Simulation summary

Within r²SCAN+U, CuNi2SbO6 (space group P1, triclinic) is found to have an energy above the ground-state hull of 74 meV atom⁻¹, a crystallographic density Dx of 6.39 g/cm³ and a heat of formation with spin-orbit effects included of -1.188 eV atom⁻¹.

Within r²SCAN with spin–orbit coupling, electron carriers in SeS (space group C2, monoclinic) is found to have a (PF/τ)_max (300 K) of 17 ×10¹⁰ W/(m K² s), a (PF/τ)_max (600 K) of 46 ×10¹⁰ W/(m K² s) and a (PF/τ)_max (900 K) of 79 ×10¹⁰ W/(m K² s).

CoPd2 (space group Immm) was studied in r²SCAN with spin–orbit coupling, where its magnetic hardness parameter κ equals 1.86, its theoretical limit of the magnetic energy product (BH)_max equals 116 kJ/m³ and its magnetization due to electron spin equals 0.76 T.

An excess electron self-trapped as a small polaron in HfOS (space group P2_13, cubic) was studied in r²SCAN (remark: no self-trapped carrier was found), where its self-trapping energy EST equals 0.00 eV.

a crystalline Ni3Ag/a-Al2O3 gate stack was studied in r²SCAN with HSE06 band edges (remark: a learned potential made the glass; doubtful), where its ΦBp equals 3.599 eV.

Within r²SCAN+rVV10 with HSE06 band edges, P-43m Cu3VS4(100) on I41/amd TiO2(112) is found to have a valence band discontinuity ΔEv (positive if higher in Cu3VS4) of 2.61 eV and a conduction band discontinuity ΔEc (positive if higher in Cu3VS4) of 1.02 eV.

WCr (space group Cmmm) was studied in r²SCAN, where its net spin moment equals 0.00 Bohr magnetons per atom.

Sr2MgSbO6 (space group R-3, rhombohedral) was studied in r²SCAN, where its resistivity–mean free path product along the worst axis equals 36.1 ×10⁻¹⁶ Ω m² and its current spin polarisation P equals -100 %.

Within r²SCAN, V6MoRh (space group Cmmm, orthorhombic) is found to have an average atomic basin volume of vanadium from Bader analysis of 11.7 Å^3, an average atomic basin volume of molybdenum from Bader analysis of 17.9 Å^3 and an average atomic basin volume of rhodium from Bader analysis of 19.8 Å^3.

Within r²SCAN, the (0001) surface plane of GdRh3B2 (space group P6/mmm, hexagonal) (half a plane of Rh termination above GdB2) is found to have a shift of the outer Rh atoms toward the vacuum, relative to the slab midplane of -0.34 Å.

Hg7SnP4Br6 (space group P2_13, cubic) was studied in r²SCAN+rVV10, where its number of electrons in occupied 5d states per Hg atom equals 9.9, its centroid of the occupied Hg 5d PDOS (E_VBM = 0) equals -6.20 eV, its number of electrons in occupied 5s states per Sn atom equals 1.9, its centroid of the occupied Sn 5s PDOS (E_VBM = 0) equals -4.73 eV, its number of electrons in occupied 5p states per Sn atom equals 1.6 and its number of electrons in occupied 3p states per P atom equals 4.0.

Within r²SCAN, Cu2CdSiTe2S2 (space group C2) is found to have an E_form of -0.40 eV atom⁻¹.